Calculated properties

r²SCAN run on Zr2LiS3 (space group P63/mmc) finished: unit-cell volume = 211.9 Å³, number of formula units Z = 2
PET-OMAD-S+D3(BJ) (machine-learned potential) run on ScMgKN2 (space group P-4m2) finished: unit-cell volume = 90.41 Å³, number of atoms in the cell = 5, volume per atom = 18.08 Å³
DFT-LDA run on wurtzite aluminium antimonide finished: unit-cell volume = 113.5 Å³, number of atoms in the cell = 4
r²SCAN run on K3Cu3Th2S7 (space group Cmcm) finished: unit-cell volume (60 atoms) = 1420 Å³, volume per atom = 23.67 Å³
rVV10 run on CsDyCdSe3 (space group Cmcm) finished: unit-cell volume = 764.6 Å³, number of atoms in the cell = 24
EAM (force field) run on AlPd2 (space group P63/mmc) finished: unit-cell volume (Z = 2) = 94.20 Å³
r2SCAN+rVV10 run on Sr2GeO3Se (space group Cmc21) finished: unit-cell volume (Z = 4) = 531.2 Å³, volume per atom = 18.97 Å³
r²SCAN run on Nb2Si (space group Pnma) finished: unit-cell volume = 198.0 Å³, number of formula units Z = 4
r²SCAN run on BaGeO2 (space group P-1) finished: unit-cell volume = 1483 Å³, number of atoms in the cell = 80
PET-OMAD-S (machine-learned potential) run on Pd2YSi2 (space group I4/mmm) finished: unit-cell volume (10 atoms) = 166.3 Å³
r²SCAN run on CeNbN3 (space group P21/m) finished: unit-cell volume (Z = 2) = 155.9 Å³, volume per atom = 15.59 Å³
r²SCAN run on Al2SmLa3 (space group Pmc21) finished: unit-cell volume = 362.0 Å³, number of atoms in the cell = 12, volume per atom = 30.17 Å³
SCAN run on IrV6Ge (space group Pm-3) finished: unit-cell volume = 105.3 Å³, number of formula units Z = 1
PBE+D3 run on ZrO2 (space group P42/nmc) finished: unit-cell volume = 67.74 Å³, number of atoms in the cell = 6
r²SCAN run on GaAl4 (space group I4/m) finished: unit-cell volume = 160.7 Å³, number of formula units Z = 2
PET-OMAD-S (machine-learned potential) run on RhZrHf4 (space group P4/mmm) finished: unit-cell volume = 120.4 Å³, number of formula units Z = 1
r²SCAN run on CdZnTe2 (space group I-42d) finished: unit-cell volume (16 atoms) = 507.2 Å³, volume per atom = 31.70 Å³
PET-OMAD-S (machine-learned potential) run on SnHgNa2SSe3 (space group Cm) finished: unit-cell volume = 427.4 Å³, number of atoms in the cell = 16
r2SCAN+U run on FeK3IF5 (space group P4/m) finished: unit-cell volume = 219.5 Å³, number of atoms in the cell = 10
DFT-LDA run on Mo4As3P (space group C2) finished: unit-cell volume = 243.8 Å³, number of formula units Z = 2
r2SCAN+U run on FeVP2O8F2 (space group P-1) finished: unit-cell volume = 166.9 Å³, number of atoms in the cell = 14
rMS-RPBEl run on Ti5Si (space group R32) finished: unit-cell volume (hexagonal axes, 18 atoms) = 294.6 Å³, volume per atom = 16.37 Å³
GGA-PBEsol run on NiCuO2 (space group R-3m) finished: unit-cell volume (hexagonal axes) = 121.8 Å³, number of atoms in the cell = 12, volume per atom = 10.15 Å³
r²SCAN run on Al4Ir5Nb (space group P4/mmm) finished: unit-cell volume (10 atoms) = 138.9 Å³
r²SCAN run on ScCa2S4 (space group Cmmm) finished: unit-cell volume = 351.0 Å³, number of formula units Z = 2
r2SCANh run on Ti8ZrSi15O48 (space group P1) finished: unit-cell volume (Z = 1) = 847.4 Å³
r2SCAN+D3(BJ)-ATM run on C14H14F2N2OZn (space group P-1) finished: unit-cell volume = 635.4 Å³, number of atoms in the cell = 68, volume per atom = 9.345 Å³
revPBE+D3 run on orthorhombic lanthanum indium oxide (space group Pnma) finished: unit-cell volume = 284.0 Å³, number of formula units Z = 4, volume per atom = 14.20 Å³
r²SCAN run on InMo2Ti2 (space group I4/mmm) finished: unit-cell volume (10 atoms) = 170.0 Å³
EAM (force field) run on Au5Pd6Fe (space group Cmmm) finished: unit-cell volume (Z = 2) = 369.0 Å³
PET-MAD-S 1.6 (machine-learned potential) run on copper(II) sulphide (space group F-43m) finished: unit-cell volume (Z = 4) = 137.8 Å³
r²SCAN run on In16Ni3La4 (space group P4/mmm) finished: unit-cell volume = 552.0 Å³, number of atoms in the cell = 23